PBEsol predicts that CdMg2Zn2S2Te3 in Cm, No. 8 has a unit cell volume of 538.9 Å³ and a number of formula units Z of 2. PBEsol predicts that SrNiIn in Pnma, No. 62 has a unit cell volume of 269.4 Å³, a number of atoms in the cell of 12 and a volume per atom of 22.45 Å³.